{"compound": "baddeleyite (O2Zr)", "system": "N substitutional on O neighboring a C substitutional on O", "method": "HSE06", "remark": "C_O–N_O(+7) may not be converged; a level of C_O–N_O may be missing", "metastable (6+/7+) defect level above the top of the valence band [eV]": 1.30, "metastable (6+/7+) defect level below the bottom of the conduction band [eV]": 3.90}